Simulation summary

- SnAl₂MgAs₄ in I4̄: r²SCAN+rVV10 total spin moment 0.00 μB per formula unit
- Fe3Ge5Se2Te6 in Cm: PBEsol (remark: another spin order may be lower) total spin moment 5.35 μB per formula unit
- MnMoB2 in I-4m2: PBEsol (remark: another spin order may be lower) total spin moment 1.69 μB per formula unit
- TaCsN₂ in I4̄2d: r²SCAN+rVV10 total spin moment 0.00 μB per formula unit
- RhNa₅O₅ in C2/m: r2SCAN total spin moment 0.00 μB per formula unit
- Hf₇InCsO₁₆ in P1: r2SCAN total spin moment 0.00 μB per formula unit
- GaSrLiN₂ in P1̄: r2SCAN total spin moment 0.00 μB per formula unit
- Ni₃Pt₂Co₃ in R3̄m: SCAN+rVV10 total spin moment 8.91 μB per formula unit
- MgHfB₂O₆ in R3̄: r²SCANh total spin moment 0.00 μB per formula unit
- Nb₁₃Ti₄ in I4/m: r2SCAN (remark: the magnetic order is undecided) total spin moment 1.20 μB per formula unit
- TaVSbTe6 in C2/c: r²SCAN+rVV10 total spin moment 0.00 μB per formula unit
- Li5SbTe in I41md: r²SCAN+rVV10 total spin moment 0.00 μB per formula unit
- Zn₂HgO₃ in Fdd2: HSE06 total spin moment 0.00 μB per formula unit
- ScGdSi in I4/mmm: PBEsol total spin moment 7.82 μB per formula unit
- Pd₄Pt₂Cu₂Mn in Imm2: PBEsol (remark: another spin order may be lower) total spin moment 4.30 μB per formula unit
- CoCaO in P4₂/mmc: TM (remark: another spin order may be lower) total spin moment 1.01 μB per formula unit